Simulation summary

| compound | space group | theory | result |
|---|---|---|---|
| CaMg2Au4 | I4/mmm | PBEsol + SOC | superconducting temperature at other mu star (0.10) 0.00 K; superconducting temperature at other mu star (0.16) 0.00 K |
| ZrNbMo2Si2 | Pmn21 | PBEsol | formation energy -0.66 eV/atom |
| Ba2BN2F | R-3m | PBEsol | net magnetic moment 0.00 μB/atom |
| Ti2B3 | Cmcm | r2SCAN | bulk modulus 240 GPa |